{"formula": "MgTiAu2", "sg": "Fm-3m", "xc": "r²SCAN", "ratio of absorption cross-section to particle volume for a small sphere suspended in water at wavelengths of 400 to 700 nm [μm²/μm³]": 18, "ratio of absorption cross-section to particle volume for a small sphere suspended in water at wavelengths of 700 to 1350 nm [μm²/μm³]": 7.8}
{"formula": "ordered Mg0.5Cd0.5S", "sg": "P-4m2, No. 115", "case": "holes", "xc": "r²SCAN with spin–orbit coupling", "Seebeck coefficient at 900 K and a carrier concentration of 1e+18 cm⁻³ [uV/K]": 793, "Seebeck coefficient at 900 K and a carrier concentration of 1e+19 cm⁻³ [uV/K]": 595, "Seebeck coefficient at 900 K and a carrier concentration of 1e+20 cm⁻³ [uV/K]": 398, "Seebeck coefficient at 900 K and a carrier concentration of 1e+21 cm⁻³ [uV/K]": 213}